Computed values

- AlTe (P63/mmc): strained cells' levels (r2SCAN, without spin-orbit coupling) hole deformation potential 3.9 eV
- BaTe3 (P-421m): strained cells' levels (r2SCAN, without spin-orbit coupling) hole deformation potential 1.7 eV